Calculated properties

[r2SCAN+U+rVV10] (NH₄)₂Mn(SO₄)F₃ (P2₁/c): S 3p PDOS per atom integrated over occupied states = 1.2, occupied S 3p band center relative to the valence band maximum = -6.70 eV, O 2p PDOS per atom integrated over occupied states = 4.9, occupied O 2p band center relative to the valence band maximum = -3.45 eV, F 2p PDOS per atom integrated over occupied states = 5.7, occupied F 2p band center relative to the valence band maximum = -3.47 eV
[r2SCANh] ThMnPo₃ (Cmcm): r²SCANh bandgap Eg = 0.68 eV, r²SCANh direct–fundamental gap difference = 0.34 eV
[r2SCAN+rVV10 with HSE06 band edges] Y₂Se₃ (Fddd), vacant Y site, at (x, y, z) = (0.12, 0.12, 0.38), Wyckoff 16g (remark: further charges may be stable): full width at half maximum of the emission band at room temperature for electron capture at charge -2 = 0.35 eV
[r2SCAN+rVV10] Pd₃P₂Se₆S₂ (P3̄m1), at a temperature of 600 K: κph = 0.82 W/mK, lattice contribution to thermal conductivity in the isotopically pure limit = 0.83 W/mK, polycrystalline lattice thermal conductivity (100 nm grain size) = 0.67 W/mK, thermal diffusivity due to phonons = 0.51 mm²/s, volumetric heat capacity at constant volume = 1.61 MJ/(m³ K), heat-capacity-weighted anharmonic phonon linewidth as a percentage of frequency = 3.0
[r2SCAN+rVV10] Ba₇AgGa₅Se₁₅ (P31c): average volume per atom = 29.0 Å3/atom
[r2SCAN+rVV10 and HSE06] RuC₄O₄F₆ (P1̄): highest polar LO phonon frequency = 1668 cm⁻¹
[r2SCAN+rVV10 shifted to the HSE06 gap] CsNaCdSe₂ (I4̄m2): n(0) = 2.21, optical permittivity ε_opt = 4.89, real refractive index (589 nm) = 2.41, long-wavelength Δn = 0.020, birefringence (λ = 589 nm) = 0.018, threshold energy for direct absorption of 1 per micrometer = 2.34 eV
[r2SCAN meta-GGA] Zr₂NbPd (P4/mmm), (110) slab, 9.5 Å thick layer: calculated band gap Eg = 0.00 eV
[r2SCAN meta-GGA] BaAuGe (P6₃/mmc), Rb-for-Ba substitution, with 5.56% rubidium: lattice parameter a = 4.456 Å, unit cell dimension c = 9.860 Å, doped-site bond distance d_avg, averaged over the 12 nearest neighbours = 3.608 Å, volumetric strain based on volume per atom = 0.244 %
[r2SCAN+U] CuMn(CO₃)₂ (C2/m): calculated density = 3.43 g/cm³, formation energy ΔEcp relative to the most competing phases = 84 meV per atom
[r2SCAN meta-GGA] CaPd₂Sn₂ (P4/nmm): bare plasma frequency ωpl = 5.23 eV, Fermi velocity vF (rms) = 7.41 ×10⁵ m/s, ρλ = 13.6 ×10⁻¹⁶ Ω m², plasma frequency along the direction where it is lowest = 3.57 eV, plasma frequency along the direction where it is highest = 5.89 eV, figure of merit ρλ along the optimal transport axis = 10.5 ×10⁻¹⁶ Ω m²
[r2SCAN+rVV10 with HSE06 band edges] Bi₂Se₃O₁₀(100) [C2/c] on top of Si₃Ge(110) [P4̄m2] [diamond structure (100)]: VBO (Bi₂Se₃O₁₀ relative to Si₃Ge) = -1.54 eV
[sX-LDA] orthorhombic Sb2Se3 (Pnma), -3% biaxial strain in the (010) plane, other dimensions held: calculated band gap Eg = 1.07 eV [experiment: unstrained Sb2Se3 (orthorhombic, Pnma): band gap = 1.2 eV]
[r2SCAN meta-GGA] Ba2Pt6GaP (R-3m): interband part of Im ε(ω) at a photon energy of 3 eV = 13, interband part of Im ε(ω) at a photon energy of 5 eV = 5.2
[r2SCAN meta-GGA] C-type Y₂O₃, vacant Y site paired with a Zr-for-Y substitution (remark: the host may rearrange around Zr_Y–v_Y(+1)): (-2/+1) thermodynamic transition level above the valence band edge = 0.74 eV
[r2SCAN meta-GGA] RuIrF₆ (R3̄): energy above hull (E_hull) = 20 meV per atom, cohesive energy (E_coh) = 4.03 eV/atom, calculated density = 6.94 g/cm³, formation energy per atom including spin-orbit coupling = -1.714 eV/atom